Simulation summary

DFT-r2SCAN predicts that tetragonal zirconium(IV) oxide (+3% shear, axes [100] and [001]) has a strain energy of 0.857 meV per atom and a stress in shear of 0.793 GPa.
EAM (force field) gives CuMoFe2Pt4 in P4/mmm, #123 ((001) in-plane biaxial strain of -0.75%) a strain energy of 0.598 meV per atom and a mean in-plane stress (negative in compression) of -0.985 GPa.
PET-OMat-S (machine-learned potential) gives CsMg4SbAs2 in P4/mmm, #123 ((100) in-plane biaxial strain of +2%) a strain energy of 3.740 meV per atom and a mean in-plane stress (negative in compression) of 0.988 GPa.
MACE-MPA-0 (machine-learned potential) gives CoCu2Al4 in C2/m, #12 ((001) in-plane biaxial strain of +2%) a strain energy of 4.403 meV per atom and a mean in-plane stress (negative in compression) of 2.470 GPa.